First-principles data

Calculations on LaRuZn2 (C2/c) with DFT-r2SCAN yield a conventional cell volume (16 atoms) of 313.6 Å³.